Hf3SnO8 in P2 was studied in DFT (r2SCAN) (remark: signs depend on the cell's orientation), where its clamped-ion electro-optic coefficient r22 equals 0.07 pm/V, its clamped-ion electro-optic coefficient r63 equals -0.06 pm/V, its clamped-ion electro-optic coefficient r43 equals -0.06 pm/V, its clamped-ion electro-optic coefficient r32 equals -0.06 pm/V, its clamped-ion electro-optic coefficient r12 equals 0.03 pm/V and its clamped-ion electro-optic coefficient r61 equals 0.03 pm/V.
Within DFT (r2SCAN), Bi2OS2 in Cmc21 (remark: signs depend on the cell's orientation) is found to have a clamped-ion electro-optic coefficient r33 of -3.11 pm/V, a clamped-ion electro-optic coefficient r42 of 0.89 pm/V, a clamped-ion electro-optic coefficient r23 of 0.77 pm/V, a clamped-ion electro-optic coefficient r51 of 0.45 pm/V and a clamped-ion electro-optic coefficient r13 of 0.34 pm/V.
half-Heusler IrTaGe was studied in DFT (r2SCAN) (remark: signs depend on the cell's orientation), where its clamped-ion electro-optic coefficient r41 equals -0.39 pm/V.
ZnCu2SiTe2S2 in C2 was studied in DFT (r2SCAN) (remark: signs depend on the cell's orientation), where its clamped-ion electro-optic coefficient r32 equals 1.63 pm/V, its clamped-ion electro-optic coefficient r63 equals 1.64 pm/V, its clamped-ion electro-optic coefficient r52 equals 1.65 pm/V, its clamped-ion electro-optic coefficient r43 equals 1.73 pm/V, its clamped-ion electro-optic coefficient r41 equals 1.81 pm/V and its clamped-ion electro-optic coefficient r22 equals 1.01 pm/V.
Within r²SCAN and r²SCAN+rVV10, ordered SnSe0.5S0.5 in Pmn21 (remark: signs depend on the cell's orientation) is found to have a clamped-ion electro-optic coefficient r33 of 0.19 pm/V, a clamped-ion electro-optic coefficient r51 of 0.47 pm/V, a clamped-ion electro-optic coefficient r13 of 0.41 pm/V, a clamped-ion electro-optic coefficient r23 of 0.08 pm/V and a clamped-ion electro-optic coefficient r42 of 0.09 pm/V.
Within DFT (r2SCAN), Zn3Ba4F14 in P-62m (remark: signs depend on the cell's orientation) is found to have a clamped-ion electro-optic coefficient r11 of 0.18 pm/V.
Within r²SCAN and r²SCAN+rVV10, AlInZnTeSe3 in P1 (remark: signs depend on the cell's orientation) is found to have a clamped-ion electro-optic coefficient r63 of -3.14 pm/V, a clamped-ion electro-optic coefficient r41 of -3.19 pm/V, a clamped-ion electro-optic coefficient r52 of -3.13 pm/V, a clamped-ion electro-optic coefficient r23 of -0.64 pm/V, a clamped-ion electro-optic coefficient r11 of -0.68 pm/V and a clamped-ion electro-optic coefficient r53 of -0.50 pm/V.
Ga2Cu2Te3S in C2 was studied in r²SCAN and r²SCAN+rVV10 (remark: signs depend on the cell's orientation), where its clamped-ion electro-optic coefficient r43 equals -3.39 pm/V, its clamped-ion electro-optic coefficient r63 equals -3.15 pm/V, its clamped-ion electro-optic coefficient r32 equals -3.43 pm/V, its clamped-ion electro-optic coefficient r41 equals -3.17 pm/V, its clamped-ion electro-optic coefficient r52 equals -3.12 pm/V and its clamped-ion electro-optic coefficient r12 equals 2.66 pm/V.
Within DFT (r2SCAN), defect chalcopyrite Ga2ZnSe4 in I-4 (remark: signs depend on the cell's orientation) is found to have a clamped-ion electro-optic coefficient r41 of -3.13 pm/V, a clamped-ion electro-optic coefficient r63 of -3.20 pm/V, a clamped-ion electro-optic coefficient r51 of 0.26 pm/V and a clamped-ion electro-optic coefficient r13 of 0.27 pm/V.
PdBiSbO6 in P312 was studied in DFT (r2SCAN) (remark: signs depend on the cell's orientation), where its clamped-ion electro-optic coefficient r22 equals -2.00 pm/V and its clamped-ion electro-optic coefficient r41 equals 0.00 pm/V.
LiP5 in Pna21 was studied in DFT (r2SCAN) (remark: signs depend on the cell's orientation), where its clamped-ion electro-optic coefficient r33 equals -0.48 pm/V, its clamped-ion electro-optic coefficient r42 equals -0.02 pm/V, its clamped-ion electro-optic coefficient r51 equals -0.03 pm/V, its clamped-ion electro-optic coefficient r23 equals -0.03 pm/V and its clamped-ion electro-optic coefficient r13 equals -0.03 pm/V.
CdBeGe2P4 in I-4 was studied in DFT (r2SCAN) (remark: signs depend on the cell's orientation), where its clamped-ion electro-optic coefficient r41 equals 2.55 pm/V, its clamped-ion electro-optic coefficient r63 equals 2.65 pm/V, its clamped-ion electro-optic coefficient r51 equals 0.50 pm/V and its clamped-ion electro-optic coefficient r13 equals 0.52 pm/V.